First-principles data

Calculations on AgAsO3 [#148] with r2SCAN yield a formation energy of -0.99 eV per atom.

With MS-PBEl, we obtain for BaZnIn [P63/mmc] (remark: doubtful: it includes the strain energy of another functional's geometry) a formation energy of -0.33 eV per atom.

With r2SCAN, we obtain for Sn2GeSi9 [P3m1] a formation energy of 0.12 eV per atom.

Calculations on a randomly substituted solid solution of Ti0.25Hf0.75 [#194] with r2SCAN yield a formation energy of 0.03 eV per atom.

Calculations on Zr6CoZn5 [Immm] with r2SCAN yield a formation energy of -0.31 eV per atom.

With WC, we obtain for ScCoC2 [#38] (remark: doubtful: it includes the strain energy of another functional's geometry) a formation energy of -0.41 eV per atom.

With r2SCAN, we obtain for Ba3Zn4Ge4 [#71] a formation energy of -0.52 eV per atom.

Calculations on Co2Si [#225] with HSE06 yield a formation energy of 0.20 eV per atom. In experiments on Co2Si (Co2Si type, orthorhombic, Pnma), the formation enthalpy is -27.6 kcal/mol.

With r2SCAN, we obtain for ordered ZrSi0.5Ge1.5 [#38] a formation energy of -0.30 eV per atom.

With PET-MAD-S 1.6 (machine-learned potential), we obtain for Rb2ZrClI3Br2 [#8] a formation energy of -1.84 eV per atom.

With RPA@r2SCAN, we obtain for YMn2O6 [#162] a formation energy of -2.29 eV per atom.

With r2SCAN+rVV10, we obtain for C18H18N4NiO6 [P-1] a formation energy of -0.34 eV per atom.

Calculations on Ag9Cu [#123] with PET-OMat-S (machine-learned potential) yield a formation energy of 0.02 eV per atom.

Calculations on Sr4Mn3O10 [Cmce] with r2SCAN+U yield a formation energy of -2.63 eV per atom.

Calculations on o-SiP with BLYP (remark: it relaxed far from the starting structure) yield a formation energy of -0.18 eV per atom. When SiP (Cmc21) is measured, the formation enthalpy is -62 kJ/mol, or -0.321 eV/atom (298 K, relative to white phosphorus).

With LDA, we obtain for ordered Ga0.5Al0.5P0.5Sb0.5 [#26] a formation energy of -0.29 eV per atom.

Calculations on Ca3ScAlSb4 [#62] with r2SCAN+rVV10 yield a formation energy of -1.00 eV per atom.

Calculations on Ba2SrGe12O27 [#5] with r2SCAN yield a formation energy of -2.09 eV per atom.

With r2SCAN+D3(BJ), we obtain for ZnSb2 [#96] (remark: doubtful: it includes the strain energy of another functional's geometry) a formation energy of -0.04 eV per atom.

Calculations on MgIrP [#62] with r2SCAN yield a formation energy of -0.69 eV per atom.

With revTPSS, we obtain for monoclinic CuF2 [P21/c] a formation energy of -1.43 eV per atom. Experimentally, it has a formation enthalpy of -542.7 kJ/mol, or -1.875 eV/atom (298 K).

Calculations on Ru2IrO6 [#150] with r2SCAN yield a formation energy of -1.03 eV per atom.

Calculations on K3Tl3MnBr8 [#166] with r2SCAN+U+rVV10 yield a formation energy of -1.39 eV per atom.

Calculations on Na2Ni7O14 [R-3] with r2SCAN+U yield a formation energy of -0.96 eV per atom.

Calculations on CdInGeSb3 [P21] with r2SCANh yield a formation energy of -0.07 eV per atom.

With HSE06, we obtain for SrLaTa2O3N3 [#8] a formation energy of -2.29 eV per atom.

With r2SCAN+rVV10, we obtain for Cs6AuCl5 [#12] a formation energy of -1.95 eV per atom.

With r2SCAN, we obtain for Rb5Li6B11O22 [#5] a formation energy of -2.50 eV per atom.

With r2SCAN, we obtain for BaMg2Ge2 [#129] a formation energy of -0.52 eV per atom.

Calculations on NaInPaCl6 [#163] with r2SCAN+rVV10 yield a formation energy of -1.96 eV per atom.

With r2SCAN, we obtain for CaNi4B [#191] a formation energy of -0.28 eV per atom.

Calculations on La2MoO6 [#121] with HSE06 yield a formation energy of -2.94 eV per atom.